orthorhombic LiCu3O2 [Ibam] / r2SCAN with spin–orbit coupling / valence-band spin splitting Δv 0.00 meV / VB spin-splitting coefficient α 0.00 eV Å / spin-splitting energy ΔE (CB) 0.00 meV / CB spin-splitting coefficient α 0.00 eV Å
monoclinic Tl2ThPuSe4 [P2/m] / r2SCAN+rVV10 / orbital-resolved DOS at EF for Tl 6s (eV⁻¹ per Tl atom) 0.001 / orbital-resolved DOS at EF for Tl 6p (eV⁻¹ per Tl atom) 0.017 / orbital-resolved DOS at EF for Th 6d (eV⁻¹ per Th atom) 0.30 / orbital-resolved DOS at EF for Th 5f (eV⁻¹ per Th atom) 0.077 / orbital-resolved DOS at EF for Pu 6d (eV⁻¹ per Pu atom) 0.16 / orbital-resolved DOS at EF for Pu 5f (eV⁻¹ per Pu atom) 1.16
GaAs0.4375P0.125Sb0.4375/InP heterojunction, (001) orientation, at the in-plane lattice constant of InP / HSE06 with spin–orbit coupling / conduction band step from GaAs0.4375P0.125Sb0.4375 to InP -0.164 eV / valence band step from InP to GaAs0.4375P0.125Sb0.4375 0.786 eV / calculated band gap of GaAs0.4375P0.125Sb0.4375 0.762 eV / calculated band gap of InP 1.384 eV
hexagonal HfIrSn [P-62m] / r²SCAN / calculated band gap with SOC 0.00 eV
orthorhombic Sc2SeS2 [Immm], (011) slab / r²SCAN / surface IP 6.22 eV
triclinic ZnCdAl2I8 [P1] / TASK / calculated bandgap 3.74 eV
cubic Cd4Be3Si3O12Se [P-43n] / HSE06 / calculated direct band gap 4.44 eV / calculated band gap with SOC 4.39 eV
rhombohedral Ba3Gd4O9 [R32], (02-27) slab / r²SCAN / E_surf 0.85 J m-2
BaSbF7 [P21/c] / HSE06 / calculated direct band gap 5.17 eV / calculated band gap with SOC 5.16 eV / calculated SOC-corrected minimum direct gap 5.16 eV
tetragonal LaMg2GaSi [I4mm] / r²SCAN / ħω_p 3.63 eV / root-mean-square Fermi velocity 5.42 ×10⁵ m/s / λ × ρ0 22.2 ×10⁻¹⁶ Ω m² / minimum plasma energy ħω_p 3.18 eV / Drude plasma energy (maximum over directions) 4.38 eV / best-axis ρλ 15.3 ×10⁻¹⁶ Ω m²
defect chalcopyrite HgAl2Se4 [I-4], Mn on Al's site, site 2c at 0 0.5 0.25, in the growth that favours it most / r2SCAN with HSE06 band edges (remark: further charges may be stable) / formation energy (charge -1, Fermi level at VBM) 1.74 eV
trigonal Sc3Rh2 [P-3m1], (0001) slab, slab thickness = 16.6 Å / LDA (remark: doubtful: it includes the strain energy of another functional's geometry) / E_surf 1.15 J m-2
Cs2Au2Te5Se [C2] / r²SCAN / formation energy from the elements -0.53 eV atom⁻¹
tetragonal Zr5Ru4In [P4/mmm], under uniaxial strain of +2.4% in the [100] direction, other dimensions fixed / PBEsol (remark: doubtful) / electronic DOS in a window of about ±0.2 eV centered on the Fermi energy 0.377 states/eV per atom
tetragonal La3Au2 [I4/mmm] / HSE06 (remark: doubtful: it relaxed to a cell whose proportions differ from the given one's by over 8%) / electronic DOS in a window of about ±0.2 eV centered on the Fermi energy 0.843 states/eV per atom
Cr(110) deposited on ZrO2-ended BaZrO3(001) (cubic perovskite type) / r2SCAN+rVV10 (remark: this method failed a lab check: a work of adhesion's change between two substrates) / interfacial work of separation 1.64 J m-2 / metal–substrate work of adhesion Wa (not exceeding 2σ_metal) 1.64 J m-2 / Young–Dupré contact angle 119 degrees
hexagonal CsCdBr3 [P63/mmc], electron transport / r2SCAN with spin–orbit coupling / Seebeck coefficient α for a doping density of 1e+18/cm³ at 900 K -524 μV/K / Seebeck coefficient α for a doping density of 1e+19/cm³ at 900 K -329 μV/K / Seebeck coefficient α for a doping density of 1e+20/cm³ at 900 K -164 μV/K / Seebeck coefficient α for a doping density of 1e+21/cm³ at 900 K -87 μV/K
tetragonal Sr5MgZn2 [I4/mcm] / r²SCAN / elastic stiffness C11 27.7 GPa / elastic stiffness C12 17.3 GPa / elastic stiffness C13 15.9 GPa / elastic stiffness C33 21.4 GPa / elastic stiffness C44 9.5 GPa / elastic stiffness C66 4.6 GPa
rhombohedral Sc5PTe4 [R-3m] / HSE06 / calculated bandgap 0.00 eV
cubic Mg3PdCu [P213] / r2SCAN+rVV10 / modulus of rigidity (G) 20 GPa / Young modulus 56 GPa
titanite-type CaAlSiO4F, p-type carriers / HSE06 with spin–orbit coupling / Seebeck coefficient α for a doping density of 1e+18/cm³ at 900 K 834 μV/K / Seebeck coefficient α for a doping density of 1e+19/cm³ at 900 K 636 μV/K / Seebeck coefficient α for a doping density of 1e+20/cm³ at 900 K 438 μV/K / Seebeck coefficient α for a doping density of 1e+21/cm³ at 900 K 246 μV/K
C4H8Cl2CoO2 [C2/c] / r2SCAN+rVV10 / modulus of rigidity (G) 10.5 GPa / Young modulus 26.8 GPa / Poisson ratio 0.27 / calculated density 2.08 g cm⁻³ / hydrostatic bulk modulus 17.2 GPa / AU 1.8
monoclinic Cu2AuAg6Sn3 [C2/m] / PET-OMAD-S (machine-learned potential) / formation energy from the elements 0.00 eV atom⁻¹
tetragonal Rb2Ba6Sb5HO [I4/mcm], at T = 300 K / r2SCAN+rVV10 / size of cubic forces relative to harmonic forces in per cent for classical thermal motion 22 / 4ph percentage of the scattering rate of heat-carrying modes 11 / coherence contribution to lattice thermal conductivity in percent 14